| crystal | space group | functional | mean distance between the germanium site and the 4 closest atoms [Å] |
|---|---|---|---|
| GeO2 | Cc | r2SCAN meta-GGA | 1.745 |